Simulation summary

GGA-PBEsol predicts that Mn2ZnAu3 (No. 65) has a conventional cell volume of 185.5 Å³, a number of atoms in the cell of 12 and a volume per atom of 15.46 Å³.
SevenNet-l3i5 (machine-learned potential) predicts that CdMn2Te3 (No. 164) has a unit cell volume of 303.8 Å³ and a number of atoms in the cell of 12.
GGA-PBE gives Cs4LiSiO4 (No. 2) a unit cell volume of 816.0 Å³ and a number of formula units Z of 2.
PET-OMAD-S (machine-learned potential) predicts that Pb2GeSi7 (R3m) has a cell volume V (hexagonal axes) of 711.0 Å³ and a number of atoms in the cell of 30.
PET-MAD-S 1.6 (machine-learned potential) gives Zr4AlCdC2 (P-6m2) a conventional cell volume (8 atoms) of 142.8 Å³.
SevenNet-l3i5 (machine-learned potential) gives PbTiO2Te (No. 99) a volume of the unit cell (5 atoms) of 100.4 Å³.
r²SCAN+U predicts that A-site-ordered perovskite YCu3Mn4O12 (Im-3) has a cell volume (Z = 2) of 382.4 Å³.
GGA-PBEsol predicts that YHf3N4 (Cmmm) has a volume of the unit cell of 191.7 Å³, a number of formula units Z of 2 and a volume per atom of 11.98 Å³.
GGA-PBE predicts that GeZr3O8 (Pmm2) has a unit-cell volume (Z = 1) of 138.3 Å³ and a volume per atom of 11.52 Å³.
GGA-PBEsol predicts that La6Sn3S2 (No. 139) has a conventional cell volume of 729.0 Å³ and a number of atoms in the cell of 22.
r²SCAN predicts that B2 IrAl (Pm-3m) has a volume of the conventional unit cell of 26.84 Å³ and a number of formula units Z of 1.
r²SCAN predicts that Yb3Ga8 (Immm) has a cell volume V of 444.4 Å³ and a number of formula units Z of 2.
r²SCAN gives Re3CO (No. 164) a cell volume V (10 atoms) of 119.0 Å³.
GGA-PBEsol gives ZnHg3SeTe3 (No. 123) a conventional cell volume of 201.8 Å³ and a number of formula units Z of 1.
GGA-PBEsol gives Sc8Si5C (No. 82) a unit-cell volume (Z = 2) of 504.0 Å³ and a volume per atom of 18.00 Å³.
GGA-PBEsol gives CaSiN2 (Cmce) a volume of the unit cell of 398.2 Å³, a number of atoms in the cell of 32 and a volume per atom of 12.44 Å³.
GGA-PBEsol gives ScInAl4N6 (No. 8) a unit cell volume (24 atoms) of 284.5 Å³.
LDA predicts that RbYF4 (No. 123) has a volume of the conventional unit cell (Z = 1) of 90.31 Å³.
r²SCAN gives Zr5Pt2Pb (No. 63) a cell volume (Z = 4) of 678.1 Å³.
PBE+D3(BJ) predicts that In5Ga2NAs6 (No. 160) has a unit cell volume (hexagonal axes, 42 atoms) of 1062 Å³.
r²SCAN gives Ti3AlB4 (No. 47) a volume of the conventional unit cell of 82.00 Å³ and a number of formula units Z of 1.
HSE gives CuAlSn2As4 (No. 82) a cell volume (Z = 2) of 397.9 Å³.
HSE gives Sr2ScBiO6 (No. 148) a unit cell volume (hexagonal axes) of 411.6 Å³ and a number of atoms in the cell of 30.
GGA-PBEsol predicts that Sn2GeSi7 (No. 44) has a volume of the unit cell of 456.3 Å³ and a number of atoms in the cell of 20.